Computed values

r2SCAN with HSE06 band edges predicts that the point defect Zn_Sn in ilmenite-type SnZnO₃ (R3̄, no. 148) has an emission FWHM at 300 K for hole capture in charge state -2 of 0.38 eV.